formula & symmetry & method & result \\
\hline
BaSn2P2 & R-3m, rhombohedral & r2SCAN+rVV10 & thermal-conductivity-weighted median phonon mean free path at 300 K from r2SCAN BTE calculations 33.6 nm; four-phonon (4ph) share of scattering among the phonons responsible for heat transport at 300 K from the Peierls–Boltzmann equation in r2SCAN 21.6 % \\
ordered Bi2Se1.5S1.5 & R3m, rhombohedral & r2SCAN+rVV10 & thermal-conductivity-weighted median phonon mean free path at 300 K from r2SCAN BTE calculations 40.1 nm; mean κ_lat at 300 K with no phonon–isotope scattering (r2SCAN phonon BTE) 2.05 W/m-K; four-phonon (4ph) share of scattering among the phonons responsible for heat transport at 300 K from the Peierls–Boltzmann equation in r2SCAN 7.3 % \\